Calculated properties

SrPt3Ga6 (P21/m, No. 11); r2SCAN; resistivity times mean free path along worst axis: 33.1 ×10⁻¹⁶ Ω m²